{"formula": "Ta4Ni", "sg": "I4/m", "xc": "DFT (PBEsol)", "unit cell volume [Å³]": 163.6, "number of formula units Z": 2}
{"formula": "orthorhombic K2SbF5", "sg": "Cmcm", "xc": "r2SCAN+rVV10", "volume of the unit cell [Å³]": 519.0, "number of formula units Z": 4}
{"formula": "Zr3Si2AsS3", "sg": "Pmmn", "xc": "r2SCAN meta-GGA", "cell volume (Z = 2) [Å³]": 313.7, "volume per atom [Å³]": 17.43}
{"formula": "monoclinic ZrTiSn2Te8 (zirconium titanium tin telluride)", "sg": "P2/m", "xc": "PBE+D3(BJ)", "cell volume [Å³]": 352.0, "number of formula units Z": 1}
{"formula": "tetragonal Ba3CdN2O", "sg": "P4/mmm", "xc": "r2SCAN meta-GGA", "unit-cell volume [Å³]": 162.3, "number of atoms in the cell": 7}
{"formula": "Cs2KSnOF5", "sg": "I4mm", "xc": "r2SCAN meta-GGA", "unit cell volume [Å³]": 392.5, "number of formula units Z": 2, "volume per atom [Å³]": 19.62}
{"formula": "orthorhombic ScSi (scandium silicide)", "sg": "Pnma", "xc": "PET-MAD-S 1.6 (machine-learned potential)", "cell volume V [Å³]": 144.2, "number of formula units Z": 4}
{"formula": "rhombohedral Au2PSe", "sg": "R-3m", "xc": "HSE12s", "volume of the unit cell (hexagonal axes) [Å³]": 222.6, "number of formula units Z": 3}
{"formula": "Tl3I2Br", "sg": "P-6m2", "xc": "PET-OMAD-S (machine-learned potential)", "cell volume V (Z = 1) [Å³]": 232.4}
{"formula": "tetragonal MgWC2 (magnesium tungsten carbide)", "sg": "I-42d", "xc": "HSE06 hybrid DFT", "cell volume (16 atoms) [Å³]": 224.0}
{"formula": "orthorhombic Ga3AsSb2", "sg": "F222", "xc": "MACE-MPA-0 (machine-learned potential)", "unit cell volume [Å³]": 538.1, "number of atoms in the cell": 24}
{"formula": "HfZrAsI2", "sg": "P3m1", "xc": "optB86b-vdW", "unit cell volume [Å³]": 136.9, "number of atoms in the cell": 5}
{"formula": "PbFeMoO5", "sg": "P-1", "xc": "PBE+U", "cell volume (Z = 2) [Å³]": 290.9}
{"formula": "trigonal InGaS2 (indium gallium sulfide)", "sg": "P-3m1", "xc": "PBE+D3(BJ)", "unit cell volume [Å³]": 190.8, "number of formula units Z": 2, "volume per atom [Å³]": 23.85}
{"formula": "tetragonal Sc2InAl2N5 (scandium indium aluminum nitride)", "sg": "I4mm", "xc": "DFT (PBEsol)", "cell volume V [Å³]": 209.7, "number of formula units Z": 2, "volume per atom [Å³]": 10.49}
{"formula": "TaRhNiZn", "sg": "I-4m2", "xc": "r2SCAN+rVV10", "unit-cell volume (8 atoms) [Å³]": 108.3}
{"formula": "full-Heusler LiRhGa2", "xc": "rSCAN", "unit cell volume (Z = 4) [Å³]": 217.0}
{"formula": "rhombohedral Sb3AsSe3", "sg": "R3m", "xc": "r2SCAN meta-GGA", "unit cell volume (hexagonal axes, Z = 3) [Å³]": 708.2, "volume per atom [Å³]": 33.73}
{"formula": "monoclinic K2LiTbCl6 (potassium lithium terbium chloride)", "sg": "P21/c", "xc": "r2SCAN+rVV10", "cell volume V [Å³]": 516.4, "number of atoms in the cell": 20}
{"formula": "orthorhombic Mn-Fe-Ga compound MnFe3Ga2", "sg": "Cmmm", "xc": "r2SCAN meta-GGA", "cell volume V [Å³]": 153.5, "number of formula units Z": 2}
{"formula": "monoclinic C10H10F6IN2P", "sg": "C2/m", "xc": "r2SCAN+D3(BJ)", "cell volume [Å³]": 705.2, "number of formula units Z": 2, "volume per atom [Å³]": 11.75}
{"formula": "monoclinic NaLiZnSeS", "sg": "Cm", "xc": "DFT (PBEsol)", "unit cell volume [Å³]": 384.2, "number of atoms in the cell": 20, "volume per atom [Å³]": 19.21}
{"formula": "Ti2Te", "sg": "P63/mmc", "xc": "DFT (PBEsol)", "conventional cell volume [Å³]": 116.5, "number of formula units Z": 2, "volume per atom [Å³]": 19.42}
{"formula": "monoclinic InGa2Al3P3As3", "sg": "Cm", "xc": "DFT (PBEsol)", "unit cell volume [Å³]": 535.4, "number of atoms in the cell": 24, "volume per atom [Å³]": 22.31}